We ran DFT (LDA) on titanium iron arsenide (Ti4Fe2As3) in Amm2 (remark: other calculations of this phase find no net moment) and found that its magnetic moment is 2.37 μB/formula unit. We ran DFT-r2SCAN on strontium chromium bismuth oxide (SrCr2BiO6) in R3 (remark: another spin order may be lower) and found that its magnetic moment is 5.0 μB/formula unit. When the Fe-Ni-Ga compound FeNi6Ga in P4/mmm is calculated with DFT (LDA), the magnetic moment is 5.25 μB/formula unit. We ran DFT-r2SCAN on LuYH3 in Fd-3m and found that its magnetic moment is 0.00 μB/formula unit. We ran DFT-r2SCAN on Rb3Pb3BiO6 in R3 and found that its magnetic moment is 0.00 μB/formula unit. When SnCuCa2GeAs in R3m is calculated with DFT-r2SCAN, the magnetic moment is 0.00 μB/formula unit. We ran DFT-PBEsol on the Ta-Ru compound Ta2Ru in I4/mmm and found that its magnetic moment is 0.00 μB/formula unit. We ran DFT-r2SCAN on villiaumite (sodium fluoride) and found that its magnetic moment is 0.00 μB/formula unit. When gadolinium zinc bromide (GdZnBr5) in P4/n is calculated with DFT-r2SCAN, the magnetic moment is 0.00 μB/formula unit. When the Sc-Ta-V-Ru compound ScTa2VRu4 in P4/mmm is calculated with rMS-RPBEl (remark: another spin order may be lower), the magnetic moment is 1.78 μB/formula unit. We ran DFT-HSE06 on Rb2Li2RhO4 in C2/m and found that its magnetic moment is 1.00 μB/formula unit. When bismuth oxyselenide in I4/mmm is calculated with r2SCAN+rVV10, the magnetic moment is 0.00 μB/formula unit. When barium strontium chromium oxide (Ba2SrCr2O6) in I4/mmm is calculated with r2SCAN+U, the magnetic moment is 0.00 μB/formula unit. We ran DFT-r2SCAN on calcium manganese arsenide (CaMn2As2) in P-3m1 and found that its magnetic moment is 0.00 μB/formula unit. When manganese bismuth telluride in R-3m is calculated with r2SCAN+rVV10, the magnetic moment is 0.00 μB/formula unit. When strontium sulfate in P6222 is calculated with DFT-r2SCAN, the magnetic moment is 0.00 μB/formula unit.